| Crystal | Symmetry | Case | Theory | Total energy per atom referenced to zero strain [meV/atom] | Mean in-plane stress σ∥ (positive = tensile) [GPa] |
|---|---|---|---|---|---|
| HfAuAl | F-43m | +0.5% biaxial strain in the (001) plane | SCAN | 0.677 | 1.103 |
| NaLiZrSe₃ | C2/m, #12 | under biaxial strain of +1.6% in the (001) plane, other dimensions fixed | PBEsol | 3.553 | 1.577 |
| ordered PbS₀.₄Se₀.₂Te₀.₄ | I4mm, #107 | under biaxial strain of +2.4% in the (110) plane, other dimensions fixed | MACE-MPA-0 (machine-learned potential) | 8.510 | 1.651 |
| AlB₅N₆ | P3m1, #156 | under biaxial strain of +2.25% in the (0001) plane, other dimensions fixed | GFN1-xTB (tight binding) | 16.06 | 16.05 |